Calculated properties

* wurtz-stannite Ag2CdSiS4: TASK calculated difference between the minimum direct gap and the fundamental gap with the TASK functional 0.00 eV